First-principles data

DFT-PBEsol predicts that orthorhombic Hf3Se (Cmcm) has a unit cell volume (16 atoms) of 311.3 Å³ and a volume per atom of 19.45 Å³.

PET-OMAD-S (machine-learned potential) predicts that 2H delafossite AlAuO2 has a volume of the conventional unit cell of 88.46 Å³ and a number of formula units Z of 2.

DFT (r2SCAN) gives tetragonal ZnKGe (P4/nmm) a unit-cell volume of 151.1 Å³, a number of atoms in the cell of 6 and a volume per atom of 25.19 Å³.

optB88-vdW gives hexagonal AlHfTi6 (P-6m2) a unit cell volume (8 atoms) of 141.3 Å³.

DFT-PBE predicts that orthorhombic La3BaO4N (Cmc21) has a unit-cell volume (Z = 4) of 679.3 Å³.

DFT (r2SCAN) predicts that rhombohedral Th8Al12La6CaNaSi12O20 (R-3m) has a unit cell volume (hexagonal axes, Z = 3) of 3263 Å³.

DFT-PBEsol gives tetragonal Au3In3N2Bi2 (P4mm) a cell volume V (Z = 1) of 206.6 Å³.

DFT (r2SCAN) gives orthorhombic zirconium diphosphide (ZrP2) (Pnma) a volume of the unit cell (12 atoms) of 202.2 Å³.

DFT-PBEsol gives trigonal Pd2Co3Fe (P-3m1) a unit cell volume of 73.10 Å³ and a number of atoms in the cell of 6.

r²SCANh gives monoclinic BiAg40Sb7S32 (Cm) a conventional cell volume (160 atoms) of 3411 Å³.

DFT (r2SCAN) predicts that orthorhombic Ru4NbTaTi2 (Pmmm) has a unit cell volume of 120.3 Å³, a number of atoms in the cell of 8 and a volume per atom of 15.04 Å³.

DFT (LDA) gives SrCaSCl2 (P2/m) a unit cell volume of 256.2 Å³, a number of atoms in the cell of 10 and a volume per atom of 25.62 Å³.

r²SCAN+rVV10 predicts that tetragonal PbZr2O2 (I4/mmm) has a unit-cell volume (10 atoms) of 161.5 Å³.

SevenNet-0 (machine-learned potential) predicts that orthorhombic NiCo4 (Immm) has a unit-cell volume of 108.7 Å³ and a number of atoms in the cell of 10.

r²SCAN-L gives cubic IrMo3N (Pm-3m) a unit cell volume of 68.13 Å³ and a number of atoms in the cell of 5.

r²SCAN+D4 gives monoclinic In2TeS (Cm) a cell volume of 250.4 Å³ and a number of formula units Z of 2.

rVV10 gives monoclinic Mo3Te2SSe3 (Cm) a conventional cell volume of 407.1 Å³, a number of atoms in the cell of 18 and a volume per atom of 22.62 Å³.

DFT-PBEsol predicts that triclinic LiPtLa2In2Mg2 (P1) has a unit cell volume (8 atoms) of 185.0 Å³ and a volume per atom of 23.13 Å³.

DFT (r2SCAN) gives Hf2CN (P4/mmm) a cell volume (4 atoms) of 47.78 Å³ and a volume per atom of 11.95 Å³.

DFT-PBEsol predicts that rhombohedral AlGa2Sc2N5 (R3m) has a unit cell volume (hexagonal axes) of 296.7 Å³, a number of atoms in the cell of 30 and a volume per atom of 9.889 Å³.

optB86b-vdW gives Ge3As2 (R-3m) a volume of the conventional unit cell (hexagonal axes, 15 atoms) of 303.4 Å³.

DFT-PBE gives orthorhombic NiPdCoFe (Pmmm) a conventional cell volume of 49.39 Å³ and a number of atoms in the cell of 4.

MACE-MPA-0 (machine-learned potential) predicts that tetragonal MgCs2H4 (I4/mmm) has a volume of the unit cell of 272.4 Å³ and a number of atoms in the cell of 14.

PBEsol+D3(BJ) predicts that trigonal ordered InAs0.75Sb0.25 (P3m1) has a cell volume V of 230.8 Å³ and a number of atoms in the cell of 8.

DFT-PBEsol gives tetragonal ZnRh5Co4 (P4/mmm) a unit cell volume of 122.9 Å³, a number of formula units Z of 1 and a volume per atom of 12.29 Å³.

PET-OMAD-S (machine-learned potential) gives tetragonal ordered Si0.5Sn0.5 (P4322) a unit cell volume (8 atoms) of 213.3 Å³ and a volume per atom of 26.66 Å³.

hybrid DFT (HSE06) gives orthorhombic PtLaCd2 (Cmcm) a unit cell volume (16 atoms) of 375.9 Å³ and a volume per atom of 23.49 Å³.

PET-MAD-S 1.6 (machine-learned potential) predicts that cubic SnMg4N4 (P-43m) has a conventional cell volume of 117.0 Å³ and a number of atoms in the cell of 9.

DFT (r2SCAN) gives tetragonal Fe4NbAs2 (P42/mnm) a volume of the conventional unit cell (Z = 2) of 188.9 Å³.

DFT (r2SCAN) predicts that ZnAlAsS (R3m) has a conventional cell volume (hexagonal axes) of 255.0 Å³ and a number of atoms in the cell of 12.

DFT (r2SCAN) predicts that hexagonal NiMgPr2O6 (P63mc) has a cell volume (20 atoms) of 228.8 Å³.

vdW-DF2 gives tetragonal Au2LaSi2 (I4/mmm) a cell volume (10 atoms) of 220.1 Å³.